Computed values

According to PBEsol, harmonic, at constant volume, K2NiF4-type Rb2MgF4 [I4/mmm, #139] has a constant-volume heat capacity at 298 K (PBEsol, harmonic approximation) of 157.5 J/(mol K). At the PBEsol, harmonic, at constant volume level, ordered PdIn0.5Al0.5 [Fm-3m, #225] shows a constant-volume heat capacity at 298 K (PBEsol, harmonic approximation) of 47.8 J/(mol K). At the PBEsol, harmonic, at constant volume level, ZrOsSn [P-62m] (element: Sn) shows a constant-volume heat capacity at 298 K (PBEsol, harmonic approximation) of 71.4 J/(mol K). At the PBEsol, harmonic, at constant volume level, KNbB2O6 [Cc] shows a constant-volume heat capacity at 298 K (PBEsol, harmonic approximation) of 163 J/(mol K). According to PBEsol, harmonic, at constant volume, the Pd-Pt-Bi compound PdPtBi4 [P4/mmm, #123] has a constant-volume heat capacity at 298 K (PBEsol, harmonic approximation) of 147.0 J/(mol K). According to PBEsol, harmonic, at constant volume, CaHfO3 (calcium hafnium oxide) [R3c, #161] has a constant-volume heat capacity at 298 K (PBEsol, harmonic approximation) of 100.0 J/(mol K). At the PBEsol, harmonic, at constant volume level, Rb2CuRhCl6 (rubidium copper rhodium chloride) [Fm-3m, #225] shows a constant-volume heat capacity at 298 K (PBEsol, harmonic approximation) of 239 J/(mol K). At the PBEsol, harmonic, at constant volume level, LiBiSb2 (lithium bismuth antimonide) [P4/mmm, #123] shows a constant-volume heat capacity at 298 K (PBEsol, harmonic approximation) of 96.0 J/(mol K). At the PBEsol, harmonic, at constant volume level, HfSi (hafnium silicide) [Cmcm, #63] shows a constant-volume heat capacity at 298 K (PBEsol, harmonic approximation) of 44.0 J/(mol K). At the PBEsol, harmonic, at constant volume level, HoAu3 [Pmmn] shows a constant-volume heat capacity at 298 K (PBEsol, harmonic approximation) of 98.0 J/(mol K). According to PBEsol, harmonic, at constant volume, CsLaO2 (cesium lanthanum oxide) [P6_3/mmc, #194] has a constant-volume heat capacity at 298 K (PBEsol, harmonic approximation) of 91.2 J/(mol K). According to PBEsol, harmonic, at constant volume, tetragonal NiZn has a constant-volume heat capacity at 298 K (PBEsol, harmonic approximation) of 46.6 J/(mol K). According to PBEsol, harmonic, at constant volume, ordered K1.25Na0.75S [P-42m, #111] has a constant-volume heat capacity at 298 K (PBEsol, harmonic approximation) of 71.7 J/(mol K). According to PBEsol, harmonic, at constant volume, LaRh6Si4 (lanthanum rhodium silicide) [P-6m2, #187] has a constant-volume heat capacity at 298 K (PBEsol, harmonic approximation) of 246 J/(mol K). Experimentally, TiN (Fm-3m) has a heat capacity of 8.9 cal/(mol K) (298 K). At the PBEsol, harmonic, at constant volume level, TiN (titanium nitride) shows a constant-volume heat capacity at 298 K (PBEsol, harmonic approximation) of 36.4 J/(mol K). At the PBEsol, harmonic, at constant volume level, the Pt-Be compound Pt4Be3 [P4/mmm, #123] shows a constant-volume heat capacity at 298 K (PBEsol, harmonic approximation) of 148.4 J/(mol K).